DFT results

crystal; space group; method; ΔE to VB top of opposite spin [eV]
Cs3AcF7; Cm; r²SCAN; 0.02